revPBE+D3 run on Ni3Sn-type Mg0.75Cd0.25 finished: unit-cell volume = 161.4 Å³, number of atoms in the cell = 8
PBEsol run on calcium zinc oxide (CaZnO2) [P-4m2] finished: unit-cell volume = 51.92 Å³, number of formula units Z = 1
PBE+D3(BJ) run on HfSiTe [P4/nmm] finished: unit-cell volume (6 atoms) = 124.5 Å³, volume per atom = 20.76 Å³
r2SCAN run on Y2Rh3Ge [R-3m] finished: unit-cell volume (hexagonal axes) = 317.7 Å³, number of formula units Z = 3
r2SCAN run on tantalum tungsten nitride (Ta4WN5) [P-6m2] finished: unit-cell volume (10 atoms) = 107.0 Å³
PET-OMAD-S (machine-learned potential) run on palladium hafnium oxide (PdHfO3) [R-3] finished: unit-cell volume (hexagonal axes, 30 atoms) = 366.1 Å³
PBE run on silver indium gallium telluride (Ag2InGaTe4) [Ama2] finished: unit-cell volume (32 atoms) = 1077 Å³, volume per atom = 33.65 Å³
PBEsol run on gallium phosphide (GaP2) [Pa-3] finished: unit-cell volume (Z = 4) = 209.3 Å³
PET-MAD-S 1.6 (machine-learned potential) run on Al [Im-3m] finished: unit-cell volume (2 atoms) = 32.48 Å³, volume per atom = 16.24 Å³
PBE0 run on FeGa3O6 [P-6m2] finished: unit-cell volume (Z = 1) = 103.0 Å³, volume per atom = 10.30 Å³
r2SCAN+rVV10 run on Cu3CdAs4 [I-42m] finished: unit-cell volume (Z = 2) = 333.4 Å³, volume per atom = 20.84 Å³
r2SCAN run on Pd4Se [P-421c] finished: unit-cell volume = 158.2 Å³, number of atoms in the cell = 10, volume per atom = 15.82 Å³
r2SCAN run on La2PdSn3 intermetallic [Cm] finished: unit-cell volume = 321.0 Å³, number of formula units Z = 2
SevenNet-l3i5 (machine-learned potential) run on ordered Zn0.6Hg0.4Se [R3m] finished: unit-cell volume (hexagonal axes, 30 atoms) = 792.3 Å³
PBEsol run on In [Im-3m] finished: unit-cell volume (2 atoms) = 51.78 Å³, volume per atom = 25.89 Å³
r2SCAN+SOC run on Ge2Si [Imma] finished: unit-cell volume = 261.9 Å³, number of atoms in the cell = 12